formula & space group & theory & result \\
\hline
Ho5Tl4 & P63/mcm & GGA-PBEsol & unit cell volume 473.0 Å³; number of atoms in the cell 18 \\
MgZn3Se3Te & Amm2, no. 38 & PET-OMat-S (machine-learned potential) & cell volume 414.9 Å³; number of formula units Z 2 \\
NiCu2Sn2 & P-6m2, no. 187 & r2SCAN+rVV10 & cell volume 80.03 Å³; number of atoms in the cell 5 \\
rutile GeO2 & P42/mnm & GGA-PBE & unit cell volume 58.50 Å³; number of formula units Z 2; volume per atom 9.750 Å³ \\
antiperovskite MgCNi3 & - & r²SCAN & unit cell volume 54.22 Å³; number of atoms in the cell 5 \\
Cs2S & P63/mmc, no. 194 & r2SCAN+rVV10 & unit-cell volume 263.5 Å³; number of formula units Z 2 \\
cubanite (CuFe2S3) & - & r²SCAN & volume of the conventional unit cell 440.4 Å³; number of atoms in the cell 24 \\
InAlAsSb & P-4m2, no. 115 & PET-MAD-S 1.6 (machine-learned potential) & unit cell volume 229.7 Å³; number of formula units Z 2 \\